First-principles data

PET-OMat-S (machine-learned potential) gives Al₃Sc₂Y₃N₈ (#8) a volume of the conventional unit cell of 401.4 Å³ and a number of atoms in the cell of 32.
GGA-PBE gives ZnCdCu₂O₄ (#8) a volume of the conventional unit cell of 208.8 Å³ and a number of atoms in the cell of 16.
B3LYP gives PbB₂GeO₆ (#148) a volume of the conventional unit cell (hexagonal axes) of 340.7 Å³ and a number of atoms in the cell of 30.
r²SCAN predicts that Be₂Pt₂Ca (#139) has a volume of the conventional unit cell of 155.6 Å³, a number of formula units Z of 2 and a volume per atom of 15.56 Å³.
GGA-PBEsol predicts that Pt₂RuW₂Si₄ (#156) has a volume of the conventional unit cell of 146.4 Å³ and a number of formula units Z of 1.
r²SCAN predicts that Ir₂La₅ (#15) has a volume of the conventional unit cell of 856.5 Å³, a number of atoms in the cell of 28 and a volume per atom of 30.59 Å³.
PBE+D3(BJ) predicts that In₂TeSe (#8) has a volume of the conventional unit cell of 768.5 Å³, a number of formula units Z of 6 and a volume per atom of 32.02 Å³.
r²SCAN predicts that hafnium titanate (#51) has a volume of the conventional unit cell (12 atoms) of 151.7 Å³ and a volume per atom of 12.64 Å³.